First-principles data

We ran PET-OMAD-S+D3(BJ) (machine-learned potential) on Ga4TeSeS2 [Cm] and found that its unit cell volume is 371.2 Å³, its number of formula units Z is 2 and its volume per atom is 23.20 Å³.

When BiTeF [R-3m] is calculated with PET-MAD-S 1.6 (machine-learned potential), the unit cell volume (hexagonal axes) is 476.7 Å³ and the number of atoms in the cell is 18.